Computed values

cubic C(100) covered by hexagonal WN(10-12) by r2SCAN+rVV10 → shortest interatomic distance across the interface 2.01 angstrom